* Ba3In2Ga2 (C2/m, monoclinic): r²SCAN n(Ga 4s) per atom summed over filled states 1.2, barycentre of the filled part of the Ga 4s band referenced to the Fermi energy -6.17 eV, n(Ga 4p) per atom summed over filled states 2.6, barycentre of the filled part of the Ga 4p band referenced to the Fermi energy -2.05 eV
* 14H-SiC, T = 300 K: r²SCAN median heat-carrier MFP 540 nm, thermal-conductivity-weighted median phonon group velocity 7.0 km s⁻¹, thermal-conductivity-weighted median phonon lifetime 82 ps
* Ba4Sb6O19 (I23, cubic), Sb-site vacancy: HSE06 charge-state transition level (−3/−1) referenced to the VBM 1.69 eV, charge-state transition level (−3/−1) under the CBM 1.09 eV, charge-state transition level (−5/−3) referenced to the VBM 2.55 eV, charge-state transition level (−5/−3) under the CBM 0.23 eV
* TiNbVIr (F-43m, cubic): r²SCAN free-carrier plasma energy without interband screening 5.15 eV, lowest plasmon frequency 13.48 eV, Q_LSP (−ε′/ε″) at 633 nm 0.05, αs (opaque sample) 32 %, visible light transmittance of a 10 nm film 12 %, interband ε2 averaged over 800–2500 nm 70
* LiTlMn2Cl6 (C2/c, monoclinic): r2SCAN+U+rVV10 maximum sphere-projected spin moment 4.32 μ_B, average spin splitting within 1 eV below the valence band maximum 0.036 eV, mean spin-splitting energy over the first 1 eV of the unoccupied bands 0.022 eV, altermagnetic stabilisation energy, min E_other − min EAM -0.1 meV per magnetic atom
* Rb3ThPu2S6 (C2/m, monoclinic): r2SCAN+rVV10 Th magnetic moment 0.07 μ_B, Pu magnetic moment 5.01 μ_B
* NiSi64 (P-43m), (111) surface, ending in 16 Si over 16 Si and Ni: r²SCAN average surface energy of the two slab faces 1.62 J m-2, average isotropic surface stress (positive = tensile) 0.4 N/m
* KCr(CO3)(PO4) (P21): r2SCAN+U ΔEf -2.11 eV per atom